When monoclinic Cd₄ZnHgS₆ [Cm] is calculated with r²SCAN, the unit cell volume (Z = 2) is 587.1 Å³.
We ran LAK on tetragonal AgAlSiTe₄ [I-4] and found that its unit cell volume (14 atoms) is 463.0 Å³.
We ran rev-vdW-DF2 on orthorhombic AlB₃N₄ [Imm2] and found that its unit cell volume is 323.6 Å³ and its number of atoms in the cell is 32.
We ran PET-MAD-S 1.6 (machine-learned potential) on tetragonal Ti₄Nb₄Rh [I4/mmm] and found that its unit cell volume (Z = 2) is 305.0 Å³.
When rhombohedral MgMnSc₂O₆ [R-3] is calculated with r²SCAN+U, the unit cell volume (hexagonal axes) is 316.8 Å³, the number of atoms in the cell is 30 and the volume per atom is 10.56 Å³.
When tetragonal RbMgAgTe₂ [I-4m2] is calculated with HSE06, the unit cell volume is 326.0 Å³ and the number of atoms in the cell is 10.
We ran r²SCAN-L on ScZrN [P-6m2] and found that its unit cell volume (Z = 2) is 95.30 Å³.
We ran MACE-MPA-0 (machine-learned potential) on orthorhombic ScRuPd [Imma] and found that its unit cell volume (12 atoms) is 205.7 Å³.
We ran r²SCAN on tetragonal Cu₂ThO₄ [I4₁/a] and found that its unit cell volume (28 atoms) is 333.2 Å³.
When monoclinic SiP [P2/m] is calculated with r²SCAN, the unit cell volume (Z = 8) is 328.8 Å³.
When orthorhombic AlIn₃Sb₂As₂ [Cmm2] is calculated with PBEsol, the unit cell volume (16 atoms) is 478.8 Å³.
When trigonal Mg₃Zn₃SSe₅ [P3m1] is calculated with RPBE, the unit cell volume is 308.9 Å³ and the number of atoms in the cell is 12.
We ran LDA on tetragonal NaK₂I₃ [I4/mmm] and found that its unit cell volume (Z = 2) is 437.1 Å³.
We ran r²SCAN on monoclinic TaSiN₃ [Pc] and found that its unit cell volume is 234.8 Å³, its number of atoms in the cell is 20 and its volume per atom is 11.74 Å³.
We ran PBEsol on monoclinic Ba₃Pd₂Zn₄ [C2/m] and found that its unit cell volume (18 atoms) is 465.2 Å³ and its volume per atom is 25.85 Å³.
We ran MACE-MPA-0 (machine-learned potential) on HfZrMo2O8 [C222] and found that its unit cell volume (24 atoms) is 340.4 Å³ and its volume per atom is 14.18 Å³.
When hexagonal MgSiN₂ [P-6m2] is calculated with r²SCAN+rVV10, the unit cell volume (4 atoms) is 51.46 Å³.
When monoclinic EuMg₅ [C2/m] is calculated with HSE12s, the unit cell volume is 322.5 Å³, the number of atoms in the cell is 12 and the volume per atom is 26.88 Å³.
We ran r²SCAN on monoclinic CsCu₅TeSe₂ [Pm] and found that its unit cell volume (9 atoms) is 182.1 Å³ and its volume per atom is 20.23 Å³.
When trigonal Li₂Ba₃CuAs₃ [P3m1] is calculated with r²SCAN, the unit cell volume is 237.9 Å³ and the number of atoms in the cell is 9.
We ran HSE06 on monoclinic Sc₈Ir₂CuAu₃In₂ [Pm] and found that its unit cell volume (16 atoms) is 307.5 Å³.
When BeHg3S4 [P-43m] is calculated with vdW-DF3-opt2, the unit cell volume (Z = 1) is 180.8 Å³.
We ran HSE06 on rhombohedral W₂Nb₅ [R-3m] and found that its unit cell volume (hexagonal axes) is 358.8 Å³ and its number of atoms in the cell is 21.
We ran PBEsol on tetragonal Pb₂TiRuO₆ [I4/m] and found that its unit cell volume is 241.4 Å³ and its number of atoms in the cell is 20.